DFT results

* monoclinic SrMgGe2O6 (C2/c, monoclinic): r2SCAN rms vibrational amplitude of strontium along a single axis at T = 298 K 0.082 Å, rms vibrational amplitude of magnesium along a single axis at T = 298 K 0.076 Å, rms vibrational amplitude of germanium along a single axis at T = 298 K 0.066 Å, rms vibrational amplitude of oxygen along a single axis at T = 298 K 0.085 Å
* orthorhombic CaMg2Rh (010) (Pnma, orthorhombic), top layer Mg, then CaRh: r2SCAN work function Φ 3.3 eV